DFT results

formula	symmetry	theory	remark	result
Al2SiTe	I-42d	hybrid DFT (HSE06)	-	unit cell volume 422.1 Å³; number of formula units Z 4
Ca14Li6P6SI14	P-3	DFT (r2SCAN)	-	volume of the conventional unit cell (41 atoms) 1202 Å³
chalcopyrite AgInS2	I-42d	DFT (PBE)	-	volume of the conventional unit cell 402.7 Å³; number of atoms in the cell 16
Al3InSTe5	Cm	r²SCAN+rVV10	-	cell volume V 601.6 Å³; number of formula units Z 2
Cs4PtTe	P4/mmm	DFT (r2SCAN)	-	unit cell volume (6 atoms) 312.4 Å³
Al2Os6C	P4/mmm	DFT (PBE)	-	cell volume V 123.6 Å³; number of formula units Z 1; volume per atom 13.73 Å³
Cr2MnCoTe6	P-31m	DFT (r2SCAN)	-	volume of the unit cell 253.0 Å³; number of atoms in the cell 10; volume per atom 25.30 Å³
CoMn2Fe6	R-3	DFT (r2SCAN)	doubtful: the cell isn't fully relaxed	volume of the conventional unit cell (hexagonal axes, Z = 3) 305.1 Å³; volume per atom 11.30 Å³
CdPtSbO6	P-31c	DFT (r2SCAN)	-	cell volume 226.3 Å³; number of formula units Z 2
WZrO5	Pm	PET-OMat-S (machine-learned potential)	-	volume of the conventional unit cell 100.7 Å³; number of atoms in the cell 7
Al4PtNi3	P4/mmm	DFT (r2SCAN)	-	conventional cell volume 99.36 Å³; number of atoms in the cell 8
MgHgSe2	C2/c	SCAN+rVV10	-	unit-cell volume (16 atoms) 406.1 Å³
ZnY	Cmcm	DFT (PBEsol)	-	volume of the unit cell 179.2 Å³; number of formula units Z 4; volume per atom 22.40 Å³
NiYSi3	Cmmm	optB86b-vdW	-	cell volume 324.6 Å³; number of formula units Z 4
IrNiY2	Amm2	DFT (r2SCAN)	-	volume of the conventional unit cell (8 atoms) 166.7 Å³
NbTaLi2S6	R3	DFT (PBE)	-	conventional cell volume (hexagonal axes) 584.9 Å³; number of formula units Z 3
cubic LaH2	-	DFT (r2SCAN)	-	unit cell volume 181.9 Å³; number of formula units Z 4
hexagonal Li3Sb	P63/mmc	DFT (PBEsol)	-	unit cell volume 155.3 Å³; number of formula units Z 2
Ge2SeI2	R-3m	r²SCAN+D4	-	cell volume V (hexagonal axes) 449.7 Å³; number of atoms in the cell 15; volume per atom 29.98 Å³
4H-ZnS	-	PET-OMat-S (machine-learned potential)	-	unit cell volume 161.7 Å³; number of atoms in the cell 8; volume per atom 20.22 Å³
AlB2-type HfB2	P6/mmm	AM05	-	volume of the conventional unit cell (3 atoms) 29.16 Å³
Cu6RbP2	P4/mmm	r²SCAN+rVV10	-	unit cell volume (9 atoms) 149.8 Å³; volume per atom 16.65 Å³
Al8Cu4Lu	I4/mmm	DFT (r2SCAN)	-	volume of the conventional unit cell 383.2 Å³; number of atoms in the cell 26
Zr9C4O2	P-3c1	DFT (r2SCAN)	-	conventional cell volume (30 atoms) 452.4 Å³